First-principles data

AgCdInS3 in Cm by PBEsol, with HSE06's band energies → momentum relaxation time of holes 13 fs, hole mobility from full matrix elements, along the best axis 72 cm²/(V s), size of the Seebeck coefficient with 10¹⁸ holes per cm³, by that model 550 μV/K, holes' density-of-states mass on HSE06's bands 2.59 mₑ, weighted hole mobility, the mobility times the density-of-states mass to the power 3/2 120 cm²/(V s)